When Ba2C (P4/nmm) is calculated with DFT (PBEsol), the volume of the unit cell is 269.7 Å³ and the number of atoms in the cell is 6. We ran r2SCAN meta-GGA on Sn3ZnCa2 (P63/mmc) and found that its unit cell volume is 331.2 Å³, its number of atoms in the cell is 12 and its volume per atom is 27.60 Å³.